At the PBE level, orthorhombic cesium calcium telluride (Cs₂CaTe₂) (#36) shows a unit cell volume of 1017 Å³ and a number of formula units Z of 4.

At the r²SCAN level, BaPbSn4 (P6/mmm) shows a unit cell volume (Z = 1) of 186.4 Å³ and a volume per atom of 31.07 Å³.

At the SevenNet-0 (machine-learned potential) level, AlYO3 (C2/m) shows a unit cell volume (Z = 4) of 258.2 Å³.

According to PBE+D3, monoclinic GdH₂NO₅ (#4) has a unit cell volume of 182.5 Å³, a number of formula units Z of 2 and a volume per atom of 10.14 Å³.